Simulation summary

Crystal	Space group	Method	Mean Bader charge (Sn) [e]	Mean Bader charge (Sb) [e]	Mean Bader charge (Te) [e]
Sn2SbTe4	Cmmm	r2SCAN+rVV10	0.70	0.65	-0.51